Calculated properties

Pr(OH)2Cl [P21/m] by r²SCAN (remark: 4f levels left out) => energy above hull 0.0 meV/atom, density 4.48 g/cm³
rhombohedral MoTaMg2O6 [R3] by r2SCAN+U => rms displacement at 298 K (O, c) 0.076 Å, rms displacement at 298 K (O, perpendicular to c) 0.071 Å
rhombohedral Ba2SbBr [R-3m] by rSCAN => formation energy -1.82 eV per atom
MgCr2Te4 [I41/amd], Ti substituting for Cr, 1 in 8 by vdW-DF2 (remark: doubtful: it includes the strain energy of another functional's geometry) => substitution energy -1.06 eV
orthorhombic ZnErCsSe3 [Cmcm], hydrogen at an interstitial site (H_i), in the growth that favours it most by r2SCAN+rVV10 with HSE06 band edges => formation energy with Fermi level in mid gap 2.10 eV
tetragonal thorium oxytelluride (ThOTe) [P4/nmm] by r²SCAN => energy above hull 0.0 meV/atom, cohesive energy 6.58 eV/atom, density 8.52 g/cm³, formation energy with spin-orbit coupling -2.896 eV/atom [experimental value: density = 9.72 g/cm³ (PbFCl type, X-ray density, X-ray diffraction)]
monoclinic ordered ZnSnSb0.5P1.5 [C2] by r2SCAN+rVV10 => elastic constant (C46) 0.0 GPa
orthorhombic Ir2MnCa2 [Immm] by r²SCAN => field gradient Vzz (Ca) -3.42 ×10²¹ V/m², field gradient's asymmetry (Ca) 0.73, quadrupole coupling size (Ca) 3.38 MHz, highest NQR line (Ca) 0.682 MHz, field gradient Vzz (Mn) 9.46 ×10²¹ V/m², field gradient's asymmetry (Mn) 0.63
KTlSiS3 [C2/m] by r2SCAN+rVV10 => electrons per atom (filled shells, S 3p) 4.7, band centre from the valence band top (filled shells, S 3p) -2.23 eV
hexagonal Al3Au2CuHf3 [P-62m] by r²SCAN => field gradient Vzz (Hf) -16.0 ×10²¹ V/m², field gradient's asymmetry (Hf) 0.90, quadrupole coupling size (Hf) 1304 MHz, highest NQR line (Hf) 255 MHz, field gradient's asymmetry (Cu) 0.00
rhombohedral ScMgSe2 [R-3m] by r²SCAN => absorption of a small sphere in water (400 to 700 nm) 5.7 μm²/μm³, absorption of a small sphere in water (700 to 1350 nm) 19 μm²/μm³
tetragonal Al5Cu [P4/mmm] by r2SCAN+rVV10 => theoretical band gap 0.00 eV
monoclinic HfAu2Te3 [C2/m] by r2SCAN+rVV10 => electrons per atom (filled shells, Te 5p) 4.4, band centre from the valence band top (filled shells, Te 5p) -3.30 eV
tetragonal Cr5Mo4 [I4/mmm] by r²SCAN => theoretical band gap 0.00 eV
Ca2Ti2SnO8 [C2/m], (100) surface, 10.4 Å film by GGA-PBEsol => theoretical smallest direct gap 2.997 eV
tetragonal magnesium oxide (MgO) [P42/mnm], -1% uniaxial strain along [110] by GGA-PBEsol => lowest optical phonon at the zone centre (negative if imaginary) 103.1 cm⁻¹, mean lattice thermal conductivity at 300 K 69.21 W/(m K), lattice thermal conductivity across the c axis at 300 K 62.06 W/(m K), lattice thermal conductivity along the c axis at 300 K 83.50 W/(m K), mean lattice thermal conductivity at 300 K with a single isotope of each element 74.69 W/(m K) [experimental value: unstrained MgO (Fm-3m): thermal conductivity = 36 W/(m K) (filler material), thermal conductivity = 38 W/(m K) (polycrystal, 311 K, spectroscopically pure)]
monoclinic BiLaSe3 [P21/m] by r2SCAN+rVV10 => quadrupole coupling size (Bi) 119 MHz, highest NQR line (Bi) 19.9 MHz
tetragonal TaZrCrO6 [P42nm] by r2SCAN+U => energy above hull 32 meV/atom, density 6.72 g/cm³, formation energy with spin-orbit coupling -3.163 eV/atom
rhombohedral Bi2ScLiO6 [R3] by SevenNet-0 (machine-learned potential) (remark: without LO-TO splitting) => highest zone-center phonon frequency 514 cm⁻¹
hexagonal ZnBa3Sb2O9 [P63/mmc], valence-band holes by HSE06 with spin–orbit coupling => highest power factor over relaxation time (300 K) 25 ×10¹⁰ W/(m K² s), highest power factor over relaxation time (600 K) 34 ×10¹⁰ W/(m K² s), highest power factor over relaxation time (900 K) 37 ×10¹⁰ W/(m K² s)
Sr3Pd4Al4 [Immm] by r²SCAN => interband ε2 (3 eV) 8.3, interband ε2 (5 eV) 4.1
Hf3Si2(110)/ScPd3(111) interface by r2SCAN+rVV10 => work of separation 4.03 J/m², shortest distance across 2.28 Å, contact potential -0.0371 eV
tetragonal Ga4Ti2Y [I4/mmm] by r²SCAN => interband ε2 (3 eV) 13, interband ε2 (5 eV) 13
rhombohedral Zr2SbSe2 [R-3m] by r2SCAN+rVV10 => unscreened plasma energy of free electrons 2.81 eV, least unscreened plasma energy over polarisations 0.95 eV, lowest plasmon 17.93 eV, sunlight absorbed by an opaque piece 60 %, daylight through a 10 nm film 40 %, width of hyperbolic range 0.06 eV